Simulation summary

Within GGA-PBEsol, Mn4Sb2AsP in P-3m1 (remark: another spin order may be lower) is found to have a magnetic moment of 8.01 μB per formula unit.